{"formula": "HfZrW4O16", "sg": "C2/m", "xc": "rev-vdW-DF2", "unit cell volume [Å³]": 715.5, "number of formula units Z": 2}
{"formula": "TiNi2Te3", "sg": "P21/m", "xc": "rev-vdW-DF2", "unit cell volume [Å³]": 266.9, "number of formula units Z": 2}
{"formula": "Li8As2Se", "sg": "R-3m", "xc": "r2SCAN+rVV10", "unit cell volume (hexagonal axes) [Å³]": 542.2, "number of formula units Z": 3}
{"formula": "Ag2InSe2S", "sg": "Cc", "xc": "r2SCAN", "unit cell volume [Å³]": 626.2, "number of formula units Z": 4, "volume per atom [Å³]": 26.09}
{"formula": "SnNbO4", "sg": "Cmmm", "xc": "r2SCAN+rVV10", "unit cell volume [Å³]": 144.0, "number of formula units Z": 2}
{"formula": "TiPtPd", "sg": "P4/nmm", "xc": "r2SCAN", "unit cell volume [Å³]": 92.61, "number of atoms in the cell": 6}
{"formula": "GaPa4Se3", "sg": "Pm-3m", "xc": "r2SCAN", "unit cell volume [Å³]": 194.0, "number of formula units Z": 1}
{"formula": "La3ScS", "sg": "P4/nmm", "xc": "r2SCAN+rVV10", "unit cell volume (10 atoms) [Å³]": 305.8}
{"formula": "CsPaSe3", "sg": "P63/mmc", "xc": "r2SCAN+rVV10", "unit cell volume [Å³]": 707.0, "number of atoms in the cell": 20}
{"formula": "Ce3(BO3)2Cl3", "sg": "P63/m", "xc": "r2SCAN+U", "unit cell volume (Z = 2) [Å³]": 430.1}
{"formula": "MgTe", "sg": "P42/mnm", "xc": "SCAN+rVV10", "unit cell volume [Å³]": 277.6, "number of formula units Z": 4}
{"formula": "Sr3Mg3In2Ga", "sg": "P-62m", "xc": "LDA", "unit cell volume [Å³]": 248.3, "number of formula units Z": 1, "volume per atom [Å³]": 27.58}
{"formula": "Ag2CuGeSe4", "sg": "I-4", "xc": "PBEsol", "unit cell volume (Z = 2) [Å³]": 374.9}
{"formula": "MoPtGe", "sg": "Pnma", "xc": "r2SCAN", "unit cell volume (12 atoms) [Å³]": 182.5, "volume per atom [Å³]": 15.21}
{"formula": "Sc5Ta2B12", "sg": "Immm", "xc": "r2SCAN", "unit cell volume (Z = 2) [Å³]": 389.9}
{"formula": "β-SrCN2", "xc": "HSE06", "unit cell volume (hexagonal axes, Z = 3) [Å³]": 207.0}